| Crystal | Symmetry | Theory | Result |
|---|---|---|---|
| trigonal Hf$_{2}$TiO$_{6}$ | No. 164 | MACE-MPA-0 (machine-learned potential) | volume of the conventional unit cell 93.47 Å³; number of formula units Z 1; volume per atom 10.39 Å³ |
| Ru | Im-3m | GGA-PBEsol | volume of the conventional unit cell 27.45 Å³; number of atoms in the cell 2; volume per atom 13.73 Å³ |
| tetragonal Ta$_{2}$Ru | No. 123 | WC | volume of the conventional unit cell (6 atoms) 97.84 Å³ |
| trigonal SnSi$_{5}$C$_{4}$Ge$_{2}$ | No. 156 | PET-OMat-S (machine-learned potential) | volume of the conventional unit cell 174.7 Å³; number of formula units Z 1; volume per atom 14.56 Å³ |
| cubic K$_{2}$MnF$_{6}$ | No. 225 | r2SCAN+U | volume of the conventional unit cell 535.3 Å³; number of atoms in the cell 36 |
| trigonal PtAgCu$_{2}$Al$_{6}$ | No. 156 | PET-OMat-S (machine-learned potential) | volume of the conventional unit cell 160.8 Å³; number of formula units Z 1 |
| omega-WB$_{2}$ | - | vdW-DF2 | volume of the conventional unit cell 115.3 Å³; number of formula units Z 4 |
| tetragonal Sr$_{3}$Ru$_{2}$O$_{7}$ | No. 139 | MACE-MPA-0 (machine-learned potential) | volume of the conventional unit cell 324.0 Å³; number of atoms in the cell 24; volume per atom 13.50 Å³ |
| WMoRh2 | Pmmm | GGA-PBEsol | volume of the conventional unit cell 57.40 Å³; number of atoms in the cell 4 |
| NbCrC2 | P4/mmm | r2SCAN meta-GGA | volume of the conventional unit cell (4 atoms) 41.65 Å³; volume per atom 10.41 Å³ |
| orthorhombic Cs$_{2}$CaClI$_{3}$ | No. 71 | GGA-PBEsol | volume of the conventional unit cell (Z = 2) 623.0 Å³ |
| rhombohedral Nb$_{7}$Pt$_{6}$ | No. 166 | r2SCAN meta-GGA | volume of the conventional unit cell (hexagonal axes, Z = 3) 663.5 Å³ |
| triclinic SrCaAs$_{2}$P$_{4}$ | No. 1 | GGA-PBEsol | volume of the conventional unit cell 174.9 Å³; number of formula units Z 1; volume per atom 21.86 Å³ |
| hexagonal YAuIn | No. 189 | r2SCAN+rVV10+SOC | volume of the conventional unit cell 201.3 Å³; number of atoms in the cell 9 |
| KRbI2O6 | Pm | MS0 | volume of the conventional unit cell 182.5 Å³; number of formula units Z 1 |
| orthorhombic Al$_{4}$NAs$_{3}$ | No. 65 | PET-OMAD-S (machine-learned potential) | volume of the conventional unit cell 251.4 Å³; number of atoms in the cell 16 |
| hexagonal Hf$_{3}$Co$_{2}$In$_{3}$ | No. 189 | r2SCAN meta-GGA | volume of the conventional unit cell (Z = 1) 146.6 Å³ |
| orthorhombic Al$_{4}$SnO$_{7}$ | No. 31 | r2SCAN meta-GGA | volume of the conventional unit cell 325.0 Å³; number of formula units Z 2 |
| triclinic NaBiH$_{2}$F$_{8}$ | No. 2 | r2SCAN+rVV10 | volume of the conventional unit cell 150.7 Å³; number of atoms in the cell 12; volume per atom 12.56 Å³ |
| SiIF₅ | P1 | r2SCAN+D4 | volume of the conventional unit cell (Z = 2) 271.0 Å³ |
| rhombohedral Rb$_{2}$Ca$_{3}$Bi$_{2}$O$_{9}$ | No. 155 | r2SCAN0 | volume of the conventional unit cell (hexagonal axes, 48 atoms) 759.8 Å³ |
| VAl2Fe | Fmmm | r2SCAN meta-GGA | volume of the conventional unit cell 219.2 Å³; number of atoms in the cell 16 |
| TiPt3Au2 | Cmmm | BEEF-vdW | volume of the conventional unit cell 198.4 Å³; number of formula units Z 2 |
| monoclinic InGa$_{6}$N$_{4}$Sb$_{3}$ | No. 8 | r2SCAN meta-GGA | volume of the conventional unit cell (Z = 2) 510.9 Å³ |
| orthorhombic Rh$_{4}$O$_{3}$ | No. 47 | r2SCAN meta-GGA | volume of the conventional unit cell (42 atoms) 488.0 Å³; volume per atom 11.62 Å³ |
| hexagonal Mg$_{6}$AgAl$_{2}$ | No. 189 | r2SCAN meta-GGA | volume of the conventional unit cell (Z = 1) 180.5 Å³ |
| W3SeF16 | P-1 | r2SCAN+rVV10 | volume of the conventional unit cell (Z = 2) 595.6 Å³ |
| monoclinic NaNi$_{3}$O$_{6}$ | No. 12 | r2SCAN+U | volume of the conventional unit cell (20 atoms) 229.6 Å³; volume per atom 11.48 Å³ |
| RuPb2 | I4/mcm | OFR2 | volume of the conventional unit cell (Z = 4) 256.5 Å³ |
| Ru2Al3 | I4/mmm | r2SCAN meta-GGA | volume of the conventional unit cell (10 atoms) 135.2 Å³; volume per atom 13.52 Å³ |
| D019 Mg$_{3}$Sn | - | r2SCAN meta-GGA | volume of the conventional unit cell 177.4 Å³; number of formula units Z 2 |
| In2SeBr6 | I4/m | GGA-PBEsol | volume of the conventional unit cell 528.4 Å³; number of atoms in the cell 18 |